Crystal, Functional, Conventional cell volume (Z = 4) [Å³], Volume per atom [Å³]
hafnon (hafnium(IV) silicate), r2SCAN, 256.4, 10.68